First-principles data

According to HSE06+SOC, electrons in CaMg(PO4)F (C2/c) has a S (300 K, doping 1e+18 cm⁻³) of -401 μV/K, a S (300 K, doping 1e+19 cm⁻³) of -211 μV/K and a S (300 K, doping 1e+20 cm⁻³) of -69 μV/K. At the r2SCAN+U level, Cs2NiAtO6 (C2/m) shows a first-neighbor distance r(Ni–O) of 1.91 angstrom, a first-neighbor distance r(At–O) of 1.97 angstrom and a first-neighbor distance r(Cs–O) of 3.19 angstrom. At the r²SCAN level, V3WIr4 (Cmmm, orthorhombic) shows a principal EFG component Vzz at the W site of -6.28 ×10²¹ V/m². According to SCAN+rVV10, the neutral Al vacancy (V_Al) (site 1 of 3) in In2Ga3Al3Sb8 (P1, triclinic) (32 atoms per supercell) has a calculated energy gap between occupied and unoccupied states of 0.000 eV. According to r2SCAN+rVV10, Pm-3m CsBr(110) on F-43m InAs(110) has a W_sep of 0.323 J/m^2, a minimum interfacial distance of 3.33 angstrom and an interface dipole (ID) of -1.68 eV. At the r2SCAN+rVV10 level, InS (R3m, rhombohedral) shows a K/G of 1.77, a vl of 3.44 km/s, a transverse sound velocity of 1.95 km/s, an average elastic wave velocity vm of 2.17 km/s, a ΘD of 217 K and a κph,min of 0.46 W/(m·K). At the r²SCAN level, Cu6SnWS8 (P-4m2, tetragonal) shows an imaginary dielectric function ε2 (interband only) at 0.5 eV of 0.63, an imaginary dielectric function ε2 (interband only) at 0.75 eV of 2.2, an imaginary dielectric function ε2 (interband only) at 1 eV of 12, an imaginary dielectric function ε2 (interband only) at 1.25 eV of 15, an imaginary dielectric function ε2 (interband only) at 1.5 eV of 10 and an imaginary dielectric function ε2 (interband only) at 2 eV of 9.7. At the r2SCAN+rVV10 level, Sr3SbAs (P21/c) shows a shear modulus G of 18.9 GPa, a Young's modulus of elasticity of 47.9 GPa, a Poisson's ratio of 0.26, a calculated density of 4.35 g/cc, a hydrostatic bulk modulus of 33.0 GPa and an AU of 0.49. According to r²SCAN, CuZnO(AsO4) (Pnnm, orthorhombic) has an absolute value of the nuclear quadrupole coupling constant of zinc of 12.2 MHz, a highest ν_NQR(Zn) of 3.43 MHz, a principal EFG component Vzz at the As site of 11.5 ×10²¹ V/m², an EFG asymmetry parameter η at the As site of 0.30, an absolute value of the nuclear quadrupole coupling constant of arsenic of 86.1 MHz and a highest ν_NQR(As) of 43.7 MHz. According to r²SCAN, a Si–B defect pair (Si_Hf–B_Si) in HfSiO4 (I41/amd, tetragonal) (remark: the host may rearrange around B_Si–Si_Hf(+2)) has a (2+/0) defect level above the top of the valence band of -0.17 eV. According to r²SCAN, TiMnAl (Amm2) has a free-carrier plasma frequency of 2.07 eV, a √⟨v_F²⟩ of 1.91 ×10⁵ m/s, a ρ·λ of 23.5 ×10⁻¹⁶ Ω m², a smallest principal plasma frequency of 1.94 eV, a largest principal plasma frequency of 2.18 eV and a resistivity–mean free path product along the best axis of 21.0 ×10⁻¹⁶ Ω m². At the r²SCAN level, RhGa2 (Cmcm, orthorhombic) shows a 4d-projected electron count per Rh site in the occupied bands of 8.4, a centroid of the occupied Rh 4d PDOS (EF = 0) of -2.93 eV, a 4s-projected electron count per Ga site in the occupied bands of 1.0, a centroid of the occupied Ga 4s PDOS (EF = 0) of -7.01 eV, a 4p-projected electron count per Ga site in the occupied bands of 2.0 and a centroid of the occupied Ga 4p PDOS (EF = 0) of -4.09 eV.